{"formula": "chalcopyrite lithium gallium diselenide", "xc": "LDA", "bulk modulus [GPa]": 43}
{"formula": "SnSi3", "sg": "P3m1", "xc": "r2SCAN", "bulk modulus [GPa]": 77}
{"formula": "rocksalt lanthanum monosulphide", "sg": "Fm-3m", "xc": "PBEsol", "bulk modulus [GPa]": 91, "observed": "bulk modulus 83 GPa (fcc)"}
{"formula": "ScRh3", "sg": "Pm-3m", "xc": "PET-OMAD-S (machine-learned potential)", "bulk modulus [GPa]": 190}
{"formula": "RhAsS", "sg": "Pmn21", "xc": "r2SCAN", "bulk modulus [GPa]": 150}
{"formula": "zinc-blende CdTe", "sg": "F-43m", "xc": "PBEsol", "bulk modulus [GPa]": 42, "observed": "bulk modulus 44.5 GPa (zincblende)"}
{"formula": "Nb3B8", "sg": "C2/m", "xc": "PBE", "bulk modulus [GPa]": 253}
{"formula": "K4HCl3", "sg": "Pm-3m", "xc": "PBEsol", "bulk modulus [GPa]": 18}
{"formula": "EuMg3SiN4", "sg": "I41/a", "xc": "r2SCAN", "bulk modulus [GPa]": 130}
{"formula": "B2 TmIn", "xc": "PBE", "bulk modulus [GPa]": 58}
{"formula": "CaAu4Cd2", "sg": "I4/mmm", "xc": "r2SCAN", "bulk modulus [GPa]": 95}
{"formula": "Ti2AlB", "sg": "P63/mmc", "xc": "PBEsol", "bulk modulus [GPa]": 117}